Computed values

| Formula | Space group | Functional | Remark | Result |
|---|---|---|---|---|
| Pt$_3$In$_2$Ge | Cmcm | r²SCAN | - | unit cell volume (Z = 4) 454.3 Å³ |
| copper zinc silicon selenide | Pmn2$_1$ | r²SCAN | - | unit cell volume (Z = 2) 338.1 Å³ |
| SrMnSi | P4/nmm | PET-OMat-S (machine-learned potential) | doubtful: it relaxed to a cell whose proportions differ from the given one's by over 8% | unit cell volume (6 atoms) 140.5 Å³ |
| Ga$_3$Bi$_5$ | P$\bar{3}$m1 | r²SCAN+rVV10 | - | unit cell volume 2593 Å³; number of atoms in the cell 80 |
| FeS$_4$ | P2$_1$/c | GGA-PBE | - | unit cell volume 434.4 Å³; number of atoms in the cell 20 |
| PbSiP$_2$ | P3m1 | PBE+D3(BJ) | - | unit cell volume 101.5 Å³; number of formula units Z 1 |
| SnPb$_6$Si | P3m1 | PET-OMat-S (machine-learned potential) | - | unit cell volume 314.7 Å³; number of formula units Z 1 |
| Sr$_8$AsP$_3$Br$_4$ | R$\bar{3}$m | r²SCAN+rVV10 | - | unit cell volume (hexagonal axes, 48 atoms) 1518 Å³ |
| ZrSi$_2$O$_6$ | C222 | GGA-PBEsol | - | unit cell volume 309.3 Å³; number of atoms in the cell 18; volume per atom 17.19 Å³ |
| CuPO2 | I-42d | MS0 | - | unit cell volume (Z = 4) 183.6 Å³; volume per atom 11.47 Å³ |
| Zr$_4$WCr | P4/mmm | r²SCAN | - | unit cell volume 122.0 Å³; number of formula units Z 1 |
| Cd6S3Te2Se | P31m | GGA-PBE | - | unit cell volume (12 atoms) 358.1 Å³ |
| NaCl-type indium monotelluride | - | PET-OMat-S (machine-learned potential) | - | unit cell volume 249.2 Å³; number of formula units Z 4 |
| KTl$_8$SbTe$_6$ | I4/m | r²SCAN+rVV10 | - | unit cell volume (Z = 2) 1048 Å³ |
| CsAgCuNbTe$_4$ | Ama2 | r²SCAN+rVV10 | - | unit cell volume 1076 Å³; number of formula units Z 4 |
| Ti5Sn4 | P63/mcm | r²SCAN | - | unit cell volume (18 atoms) 342.7 Å³ |